Calculated properties

At the optB88-vdW level, PtIr2 (P-3m1) shows a volume of the conventional unit cell (3 atoms) of 45.08 Å³.